First-principles data

Formula	Symmetry	Case	lab value	Theory	Remark	Result
tetragonal Ca₈ClP₅	I4̄	at 300 K	-	DFT (r2SCAN)	-	cubic anharmonic force as a percentage of the harmonic force at classical thermal displacements 16; percent 4-phonon contribution to τ⁻¹ of heat-carrying phonons 13; 100 × κC/(κP + κC) 19
olivine S₄Tm₂Zn	-	-	density 5.43 g/cm³ (olivine type, experimental density)	DFT (r2SCAN)	-	G 33.2 GPa; Young's modulus of elasticity 86.8 GPa; Poisson's ratio 0.31; crystal density 5.47 g cm⁻³; bulk modulus under hydrostatic loading 74.6 GPa; A^U 0.03
tetragonal tungsten oxide tetrafluoride	I4	N(O)	-	r²SCAN+rVV10 with HSE06 band edges	further charges may be stable	photoluminescence linewidth at 300 K for recombination of a conduction-band electron with the defect in charge state 0 0.69 eV
BaAl(BO3)F2	P-62c	-	-	DFT (r2SCAN)	-	ΔEf -3.5 eV atom⁻¹
monoclinic Br₂ClCs₄H	P2/m	-	-	r²SCAN+rVV10	-	calculated minimum direct energy gap 3.68 eV
rhombohedral Ca₃Cl₈Ge	R3̄m	-	-	r²SCAN+rVV10	-	mean atomic volume 27 Å³/atom
(001)-oriented triclinic NiO₉Se₃Sr₂ surface	P1̄	top layer O, then Se, O, O and O	-	r²SCAN+U	-	occupied surface-state energy relative to the VBM 0.30 eV; direction-averaged surface stress (tensile positive) 0.6 N/m
monoclinic Nb₂PdS₄Se₂	C2/m	-	-	r²SCAN + SOC	The undoped crystal's own electrons and holes change the coefficient by 10 μV/K or more up to 10²¹ per cm³ at 300 K, up to 10²¹ at 600 K and up to 10²¹ at 900 K, and the second set's often at heavier doping and lower temperature too. Those values, of which some even have their sign reversed, hang on the overlap, and on giving electrons and holes the same relaxation time. r2SCAN can close a real gap	600 K thermoelectric power (TEP) without doping -13 μV K⁻¹; 900 K thermoelectric power (TEP) without doping -17 μV K⁻¹
rhombohedral AlPt₆Zn₈	R3̄	-	-	DFT (LDA)	-	density of states within about 0.4 eV of the Fermi energy 0.372 states/eV per atom
rhombohedral AuIrTh₂	R3̄m	-	-	Eliashberg theory (on r²SCAN's linear response, with PBEsol's spin-orbit correction)	-	r2SCAN electronic specific heat coefficient γ, including any spin-orbit correction 12.10 mJ/(mol K²); r2SCAN superconducting critical temperature from the anisotropic Eliashberg equations with any spin–orbit coupling (SOC) correction applied 1.0 K; λep 0.60; isotropic Eliashberg Tc 0.9 K; defect-free London length λL calculated with r2SCAN, including the spin-orbit correction if any 85 nm; coherence length ξ of the defect-free superconductor from r2SCAN, with any correction for spin-orbit interaction 309 nm
SrMnNpO5	P-1	-	-	hybrid DFT (HSE06)	-	calculated minimum direct energy gap 2.26 eV
orthorhombic strontium tin oxide	Imma	Oᵢ	-	r²SCAN with HSE06 band edges	further charges may be stable; The perfect crystal gains by a distortion that a defect or a carrier set off in another calculation, so it is probably unstable at 0 K, and these numbers are for the undistorted form	number of unpaired electrons (q = +1) 1; number of unpaired electrons (q = 0) 0.00; number of unpaired electrons (q = -2) 0.00
monoclinic Ag₂Au₄Mg₃	C2/c	-	-	DFT (r2SCAN)	-	average Bader charge of Mg 1.61 e; average Bader charge of Ag -0.43 e; average Bader charge of Au -1.00 e
Fd-3m Si(111) on R-3c RhF3(0001)	-	-	-	r²SCAN+rVV10 with HSE06 band edges	-	valence-band edge of the film above that of the substrate 1.98 eV; conduction-band edge of the film above that of the substrate -0.107 eV
BaAg2TiS4	I222	-	-	r²SCAN + SOC	The undoped crystal's own electrons and holes change the coefficient by 10 μV/K or more up to 10¹⁸ per cm³ at 600 K and up to 10¹⁹ at 900 K, and the second set's often at heavier doping and lower temperature too. Those values hang on the gap, and on giving electrons and holes the same relaxation time. r2SCAN usually makes a gap too narrow. HSE06 gives these bands a gap of 1.25 eV	undoped electrical conductivity over relaxation time along the c axis at 300 K 3.3e-05 ×10¹⁸ per Ω m s; undoped electrical conductivity over relaxation time along the c axis at 600 K 0.025 ×10¹⁸ per Ω m s; undoped electrical conductivity over relaxation time along the c axis at 900 K 0.29 ×10¹⁸ per Ω m s
rhombohedral Al₃CoTa₂	R3̄m	+1% uniaxial strain along [11-20]	-	DFT (LDA)	-	density of states within about 0.2 eV of the Fermi energy 0.769 states/eV per atom; E_strained − E_unstrained 1.218 meV per atom; axial stress under uniaxial loading (tensile positive) 2.782 GPa
Nb3VSe6	P6322	-	-	DFT (r2SCAN)	-	volume dependence of the magnetic moment, ∂ln m/∂ln V 1.22; bulk modulus under hydrostatic loading 79.8 GPa
tetragonal cerium oxytelluride	I4/mmm	-	-	DFT (r2SCAN)	-	bulk-to-shear modulus ratio 1.96; compressional wave velocity 4.19 km s⁻¹; transverse acoustic velocity 2.31 km s⁻¹; mean sound velocity vm 2.57 km s⁻¹; Debye temperature 275 K; minimum lattice thermal conductivity 0.63 W m⁻¹ K⁻¹
CrMn5Co2	I4/mmm	-	-	DFT (r2SCAN)	-	σ_abs/V for a small spherical nanoparticle in water at λ = 400–700 nm 9.8 μm²/μm³; σ_abs/V for a small spherical nanoparticle in water at λ = 700–1350 nm 3.7 μm²/μm³
P21/c Pb2O3(100) on Fm-3m PbTe(110)	-	-	-	r²SCAN+rVV10	-	W_sep 0.44 J/m^2; shortest interatomic distance across the interface 2.32 angstrom; dipole-induced potential shift at the interface -0.64 eV
amorphous LaAlO3	-	As on O's site, mean over sites	-	hybrid DFT (HSE06)	this method failed its lab check; a learned potential made the glass	transition level ε(+/0) measured from the VBM 3.22 eV; transition level ε(+/0) measured down from the CBM 2.04 eV; transition level ε(0/−) measured from the VBM 2.88 eV; transition level ε(0/−) measured down from the CBM 2.39 eV; transition level ε(+/−) measured from the VBM 3.05 eV; transition level ε(+/−) measured down from the CBM 2.21 eV
rhombohedral O₃Sr₄	R3̄m	at 4 GPa	-	DFT (r2SCAN)	doubtful: two programs disagree under PBEsol	average nearest-neighbor distance 2.550 angstrom
monoclinic C₃MoWY₂	Cm	-	-	DFT (r2SCAN)	-	Fermi-level density of states 0.38 per eV per atom
Sr3In2N4	C2/c	-	-	DFT (r2SCAN)	-	hull distance 110 meV per atom; cohesive energy Ec 3.79 eV atom⁻¹; crystal density 5.69 g cm⁻³
(103)-oriented tetragonal Al₄Ge₂La₂Ni surface	I4/mmm	top layer La, then Al	-	DFT (r2SCAN)	-	vertical relaxation of surface lanthanum (negative towards the centre of the slab) -0.08 angstrom
trigonal CsFeH₆In	P312	-	-	DFT (r2SCAN)	-	basal-plane hole effective mass 7.5 m_e
monoclinic LiNa₃O₆Ru₂	C2/m	Mössbauer hyperfine parameters of 99Ru	-	DFT (r2SCAN)	-	Ru isomer shift relative to Ru metal -0.28 mm/s; e²qQ for Ru 0.77 mm/s; electric field gradient (EFG) Vzz at ruthenium nuclei 10.0 ×10²¹ V/m²; ηQ(Ru) 0.04
cubic Ca₃Cl₃P	-	-	-	r²SCAN+rVV10	-	energy separation between the two highest valence bands 0.00 eV
rhombohedral K₂O₃Sn₂	-	-	-	an optimally tuned hybrid (PBE-based)	-	short-range HFX fraction αSR (tuned) 39.5 %; spread of the WF selected for tuning 4.03 Å²
orthorhombic AgGeLiO₃	Pnma	-	-	DFT (r2SCAN)	-	Ge–O nearest-neighbor distance 1.80 angstrom; Li–O nearest-neighbor distance 1.87 angstrom; Ag–O nearest-neighbor distance 2.12 angstrom
Pd5In2Ga	Pbam	-	-	DFT (r2SCAN)	-	average Bader volume of Pd 17.2 Å^3; average Bader volume of In 14.9 Å^3; average Bader volume of Ga 12.2 Å^3
orthorhombic Cs₂GaH₄In	Amm2	-	-	PET-OMAD-S+D3(BJ) (machine-learned potential)	-	ΔEf -0.2 eV atom⁻¹